Calculated properties

1. orthorhombic NaH2PO4·H2O (space group Pna21, No. 33): r2SCAN meta-GGA ε_∞ 2.20, ε_ion 2.96, RI 1.48, optical birefringence 0.033, R (below E_g) 0.038, optical polarizability 7.42 Å³ per formula unit; vs expt.: refractive index 1.456; NaPO3(H2O)2 (triclinic): size of the birefringence 0.009 (at 589 nm)
2. fluorite-type strontium dichloride (space group Fm-3m, No. 225): r2SCAN and r2SCAN+rVV10 ε_∞ 2.79, ε_ion 4.17, RI 1.67, optical birefringence 0.000, R (below E_g) 0.063, optical polarizability 7.50 Å³ per formula unit; vs expt.: electronic permittivity 2.72 (fluorite), refractive index 1.65 (at 589 nm)
3. LaCrO4 (space group P21/c): HSE06 hybrid DFT ε_∞ 4.24, RI 2.06, optical birefringence 0.136, R (below E_g) 0.120, optical polarizability 10.2 Å³ per formula unit
4. Mo8O23 (space group P2/c): r2SCAN+U and PBEsol+U ε_∞ 8.83, ε_ion 12.1, RI 2.97, optical birefringence 1.655, R (below E_g) 0.246, optical polarizability 76.8 Å³ per formula unit